First-principles data

## Bi$_{4}$(P$_{2}$Se$_{6}$)$_{3}$ [No. 2], N replacing Se, 2i site, fractional coordinates 0.3, 0.19, 0.24, growth regime where this defect forms most readily
r2SCAN+rVV10 with HSE06 band edges results
remark: further charges may be stable
defect formation energy of the +3 charge state for E$_{F}$ at the valence band edge: 2.92 eV
defect formation energy of the 0 charge state for E$_{F}$ at the valence band edge: 2.56 eV
defect formation energy of the -1 charge state for E$_{F}$ at the valence band edge: 2.89 eV